[DFT (r2SCAN)] lanthanum zirconate [No. 12], hole self-trapping: trapping energy E_trap = 0.74 eV, trap level above the valence band edge = 2.04 eV, structural distortion energy ΔE_dist = 1.30 eV
[DFT (r2SCAN)] CdAsP [No. 24], hole self-trapping (remark: no self-trapped carrier was found): trapping energy E_trap = 0.00 eV